Computed values

crystal; symmetry; case; method; remark; result
Al₄Pd₂Mn; #166; on the lattice of MnNi2Al4; r²SCAN; doubtful; atomic orbital magnetic moment (most magnetic element) 0.012 μB
tetrataenite (NiFe); -; -; GGA-PBEsol; -; atomic orbital magnetic moment (most magnetic element) 0.052 μB
CoRu2Sb; Fm-3m; +3% biaxial strain in the (111) plane, other dimensions held; rVV10; -; "atomic orbital magnetic moment (most magnetic element) 0.147 μB; strain energy Es 35.08 meV per atom; avg. in-plane stress (+ = tension) 11.33 GPa"